First-principles data

At the DFT (PBE) level, GeBiSbSe4 (space group I-4m2) shows a unit cell volume (14 atoms) of 383.5 Å³.
At the DFT (r2SCAN) level, tetragonal In2Rh (space group P4/mmm, no. 123) shows a unit cell volume of 63.30 Å³ and a number of formula units Z of 1.
According to PET-MAD-S 1.6 (machine-learned potential), Zn2SnTe2Se2 (space group P2) has a unit cell volume (7 atoms) of 202.6 Å³ and a volume per atom of 28.94 Å³.
According to MACE-MPA-0 (machine-learned potential), tetragonal Cu2Ir (space group I4/mmm, no. 139) has a unit cell volume of 77.70 Å³ and a number of formula units Z of 2.
At the r²SCAN+rVV10 level, HfS3 (space group P21/m) shows a unit cell volume (Z = 2) of 163.5 Å³.
At the MACE-MPA-0 (machine-learned potential) level, monoclinic Al2O4Sr (space group C2, no. 5) shows a unit cell volume (28 atoms) of 401.7 Å³ and a volume per atom of 14.35 Å³.
According to DFT (r2SCAN), orthorhombic MgSi5 (space group Cmcm, no. 63) has a unit cell volume (Z = 24) of 2939 Å³.
At the r²SCAN+U level, trigonal AlBe2CuO4 (space group P-3m1, no. 164) shows a unit cell volume (Z = 1) of 66.48 Å³.